- Y3Al2 intermetallic [P4_2/mnm]: DFT (r2SCAN) thermal expansion coefficient along the a axis at 300 K 11.8 ×10⁻⁶ K⁻¹, thermal expansion coefficient along the b axis at 300 K 11.8 ×10⁻⁶ K⁻¹, c-axis CTE at 300 K 10.5 ×10⁻⁶ K⁻¹
- Nb5Pd4P4 [I4/m]: DFT (r2SCAN) thermal expansion coefficient along the a axis at 300 K 7.7 ×10⁻⁶ K⁻¹, thermal expansion coefficient along the b axis at 300 K 7.7 ×10⁻⁶ K⁻¹, c-axis CTE at 300 K 10.7 ×10⁻⁶ K⁻¹
- benitoite-type BaSi4O9: DFT (r2SCAN) thermal expansion coefficient along the a axis at 300 K 5.2 ×10⁻⁶ K⁻¹, thermal expansion coefficient along the b axis at 300 K 5.2 ×10⁻⁶ K⁻¹, c-axis CTE at 300 K -1.4 ×10⁻⁶ K⁻¹
- titanium monosulfide (TiS) [P-6m2]: DFT (r2SCAN) thermal expansion coefficient along the a axis at 300 K 8.8 ×10⁻⁶ K⁻¹, thermal expansion coefficient along the b axis at 300 K 8.8 ×10⁻⁶ K⁻¹, c-axis CTE at 300 K 8.0 ×10⁻⁶ K⁻¹
- gallium aluminum antimonide (GaAlSb2) [I-42d]: r2SCAN+rVV10 thermal expansion coefficient along the a axis at 300 K 5.6 ×10⁻⁶ K⁻¹, thermal expansion coefficient along the b axis at 300 K 5.6 ×10⁻⁶ K⁻¹, c-axis CTE at 300 K 5.2 ×10⁻⁶ K⁻¹
- yttrium molybdenum oxide (Y6MoO12) [R-3]: DFT (r2SCAN) thermal expansion coefficient along the a axis at 300 K 9.6 ×10⁻⁶ K⁻¹, thermal expansion coefficient along the b axis at 300 K 9.6 ×10⁻⁶ K⁻¹, c-axis CTE at 300 K 7.0 ×10⁻⁶ K⁻¹